Calculated properties

Ta2ReN (R-3m) | r²SCAN | net magnetic moment: 0.00 μB/formula unit
Li2MgH4 (Pbam) | r²SCAN+rVV10 | net magnetic moment: 0.00 μB/formula unit
LaAgRuO4 (P1) | r²SCAN+U | net magnetic moment: 0.18 μB/formula unit
Zr2FeZn3 (R-3m) | LDA | net magnetic moment: 0.00 μB/formula unit
NbSeF2 (R32) | r²SCAN+rVV10 (remark: the magnetic order is undecided) | net magnetic moment: 0.00 μB/formula unit
CeRuAsO (P4/nmm) | LDA | net magnetic moment: 0.61 μB/formula unit
TiTaTc2 (Fm-3m) | r²SCAN | net magnetic moment: 0.00 μB/formula unit
BaFe2O4 (Ama2) | r²SCAN+U+rVV10 | net magnetic moment: 0.00 μB/formula unit
Sr2ZnSbO6 (Fm-3m) | r²SCAN | net magnetic moment: 1.0 μB/formula unit
YCrB4 (Cmmm) | PBE | net magnetic moment: 0.00 μB/formula unit
Tl2Pd2O7 (Fd-3m) | r²SCAN | net magnetic moment: 0.00 μB/formula unit
MnCoO4 (C2/m) | MGGAC (remark: another spin order may be lower) | net magnetic moment: 4.00 μB/formula unit
TaIrCoZn (F-43m) | PBEsol (remark: other calculations of this phase find no net moment) | net magnetic moment: 0.97 μB/formula unit
LuMn5Sn (Pnma) | PBE (remark: another spin order may be lower) | net magnetic moment: 2.62 μB/formula unit
V4O5 (I4/m) | r²SCAN (remark: other calculations of this phase find no net moment) | net magnetic moment: 9.99 μB/formula unit
Cs2Lu4Rh11 (P-3m1) | PBE | net magnetic moment: 0.00 μB/formula unit
AgPb2NpO8 (C2/m) | r²SCAN | net magnetic moment: 0.00 μB/formula unit
BiMoO4 (P2_1/c) | r²SCAN+rVV10 | net magnetic moment: 0.00 μB/formula unit
PaPt8 (I4/mmm) | r²SCAN | net magnetic moment: 0.00 μB/formula unit
CaMnBO4 (Ccc2) | PBE+U (remark: another spin order may be lower) | net magnetic moment: 4.00 μB/formula unit
BaPt2 (Fd-3m) | PBE | net magnetic moment: 0.00 μB/formula unit
CuCd2ZnO4 (P3m1) | r²SCAN (remark: another spin order may be lower) | net magnetic moment: 0.97 μB/formula unit
CaHf(BO3)2 (R-3) | HSE06 | net magnetic moment: 0.00 μB/formula unit
UIrSi3 (I4mm) | HSE06 (remark: other calculations of this phase find no net moment) | net magnetic moment: 2.43 μB/formula unit